{"formula": "rucklidgeite (PbBi2Te4)", "sg": "R-3m", "xc": "derived from perturbation theory for the dielectric response (r2SCAN)", "largest principal refractive index": 5.17, "mean Born charge of Bi [e]": 6.23}
{"formula": "NaLi2CeBr6", "sg": "R3, #146", "xc": "HSE06", "calculated least direct gap [eV]": 4.83}
{"formula": "Mg3ZnSe4 (100)", "sg": "P-43m, #215", "case": "terminated by a half-occupied layer of Mg over 2 Se, from the bulk band edges", "xc": "HSE06", "surface electron affinity [eV]": 3.11}
{"formula": "Na3Cd2PdO6", "sg": "C2/m, #12", "xc": "HSE06", "calculated gap of one spin [eV]": 3.35}
{"formula": "kyanite (Al2SiO5)", "sg": "P-1", "case": "interstitial O, in the growth that favours it most", "xc": "r2SCAN with HSE06 band edges", "formation energy with Fermi level in mid gap [eV]": 4.09}
{"formula": "LaPdAuSi2", "sg": "I-4m2, #119", "xc": "r²SCAN", "states at the Fermi level per eV per atom of its element (La 5d)": 0.48, "states at the Fermi level per eV per atom of its element (La 4f)": 0.084, "states at the Fermi level per eV per atom of its element (Pd 4d)": 0.24, "states at the Fermi level per eV per atom of its element (Au 5d)": 0.10, "states at the Fermi level per eV per atom of its element (Si 3p)": 0.30}
{"formula": "Er6NiI10", "sg": "P-1, #2", "xc": "r2SCAN+rVV10", "elastic constant (C11) [GPa]": 51.9, "elastic constant (C12) [GPa]": 10.4, "elastic constant (C13) [GPa]": 10.5, "elastic constant (C22) [GPa]": 52.9, "elastic constant (C23) [GPa]": 11.1, "elastic constant (C33) [GPa]": 47.1}
{"formula": "SrMg2Ag9", "sg": "R-3m, #166", "xc": "r²SCAN", "volume [Å³ per atom]": 20.4}